First-principles data

Mg3Ir2PtIn3 (P-62m)
functional: vdW-DF-C09
remark: doubtful: it includes the strain energy of another functional's geometry
heat of formation: -0.3 eV/atom

PbSn2Se3 (P-3m1)
functional: r²SCAN+rVV10
heat of formation: -0.5 eV/atom

CaYAgAl (F-43m)
functional: r2SCAN meta-GGA
heat of formation: -0.3 eV/atom

LuBiO4 (P2/c)
functional: r2SCAN meta-GGA
heat of formation: -2.2 eV/atom